CoPd3Ni2 (Amm2) | r2SCAN meta-GGA (remark: another spin order may be lower) | net moment: 4.70 μB/formula unit
Al₃Fe₄LaO₁₂ (#1) | r²SCAN+U | net moment: 10.0 μB/formula unit
HoRh (Pm-3m) | rev-vdW-DF2 (remark: 4f moments left out) | net moment: 0.00 μB/formula unit
RbBaTaSe4 (P21/m) | DFT (PBE) | net moment: 0.00 μB/formula unit
Ru₃ScSn₂ (#164) | r2SCAN meta-GGA | net moment: 0.00 μB/formula unit
BrEu₂F₃ (#164) | r²SCAN+rVV10 (remark: the magnetic order is undecided) | net moment: 14.00 μB/formula unit
CsIn₂Te₄ (#2) | r²SCAN+rVV10 | net moment: 0.00 μB/formula unit
LaLiMnTe₃ (#63) | r2SCAN meta-GGA | net moment: 0.00 μB/formula unit
Ca₂FeN₂ (#12) | DFT (PBE) | net moment: 0.00 μB/formula unit
Cl₂NbO₂Rb (#11) | r²SCAN+rVV10 | net moment: 0.00 μB/formula unit
NbAu6Ni (P4/mmm) | optB88-vdW | net moment: 0.2 μB/formula unit
MoO₄Sn (#65) | DFT (PBE) | net moment: 0.00 μB/formula unit
TlVMoO6 (P-1) | DFT (PBEsol) | net moment: 0.00 μB/formula unit
Al₂As₂Sn (#109) | r²SCAN+rVV10 | net moment: 0.00 μB/formula unit
Y2RuO6 (P21/c) | r2SCAN meta-GGA | net moment: 0.00 μB/formula unit
CuCo4InS8 (F-43m) | r2SCAN meta-GGA | net moment: 0.00 μB/formula unit